DFT results

ZnZrGe (#129) / r2SCAN / hull distance: 56 meV per atom / cohesive energy E_c: 4.23 eV per atom / DOS at E_F: 0.32 per eV per atom / bare electronic specific heat coefficient γ: 2.25 mJ/(mol K²) / ρ: 7.39 g/cm3
In₄Li₅ (#164) / r2SCAN / hull distance: 0.0 meV per atom / cohesive energy E_c: 2.32 eV per atom / DOS at E_F: 0.15 per eV per atom / bare electronic specific heat coefficient γ: 3.24 mJ/(mol K²) / ρ: 4.72 g/cm3
TiZr₄SiSb₂ (#140) / r2SCAN / hull distance: 0.0 meV per atom / cohesive energy E_c: 5.52 eV per atom / DOS at E_F: 0.68 per eV per atom / bare electronic specific heat coefficient γ: 12.72 mJ/(mol K²) / ρ: 7.03 g/cm3 / formation energy with SOC: -0.864 eV per atom
Ir₄RuCr₃ (#51) / r2SCAN / hull distance: 0.0 meV per atom / cohesive energy E_c: 5.88 eV per atom / DOS at E_F: 0.69 per eV per atom / bare electronic specific heat coefficient γ: 12.96 mJ/(mol K²) / ρ: 15.61 g/cm3 / formation energy with SOC: -0.228 eV per atom
IrNpCu₂O₈ (#65) / r2SCAN / hull distance: 42 meV per atom / cohesive energy E_c: 4.96 eV per atom / DOS at E_F: 0.16 per eV per atom / bare electronic specific heat coefficient γ: 4.6 mJ/(mol K²) / ρ: 8.59 g/cm3 / formation energy with SOC: -1.464 eV per atom
InPtNd (#189) / r2SCAN (remark: 4f levels left out) / hull distance: 0.0 meV per atom / DOS at E_F: 0.82 per eV per atom / bare electronic specific heat coefficient γ: 5.79 mJ/(mol K²) / ρ: 10.91 g/cm3 / formation energy with SOC: -1.075 eV per atom
Hf6Zn5Ga (Immm) / r2SCAN / hull distance: 52 meV per atom / cohesive energy E_c: 4.29 eV per atom / DOS at E_F: 0.41 per eV per atom / bare electronic specific heat coefficient γ: 11.5 mJ/(mol K²) / ρ: 11.46 g/cm3 / formation energy with SOC: -0.261 eV per atom
Ti6CP2 (C2/m) / r2SCAN / hull distance: 22 meV per atom / cohesive energy E_c: 5.75 eV per atom / DOS at E_F: 0.70 per eV per atom / bare electronic specific heat coefficient γ: 14.76 mJ/(mol K²) / ρ: 4.73 g/cm3
Al₄CuPt₃Ca₂ (#115) / r2SCAN / hull distance: 16 meV per atom / cohesive energy E_c: 4.87 eV per atom / DOS at E_F: 0.45 per eV per atom / bare electronic specific heat coefficient γ: 10.7 mJ/(mol K²) / ρ: 7.51 g/cm3 / formation energy with SOC: -0.907 eV per atom
CuGe₂As₃ (#44) / r2SCAN / hull distance: 6 meV per atom / cohesive energy E_c: 3.44 eV per atom / DOS at E_F: 0.08 per eV per atom / bare electronic specific heat coefficient γ: 1.20 mJ/(mol K²) / ρ: 5.45 g/cm3
Ca2Rh5InGe2 (P4/mbm) / r2SCAN / hull distance: 0.0 meV per atom / cohesive energy E_c: 4.84 eV per atom / DOS at E_F: 0.36 per eV per atom / bare electronic specific heat coefficient γ: 8.5 mJ/(mol K²) / ρ: 8.30 g/cm3
GaZnZr (#187) / r2SCAN / hull distance: 11 meV per atom / cohesive energy E_c: 3.88 eV per atom / DOS at E_F: 0.36 per eV per atom / bare electronic specific heat coefficient γ: 2.55 mJ/(mol K²) / ρ: 7.34 g/cm3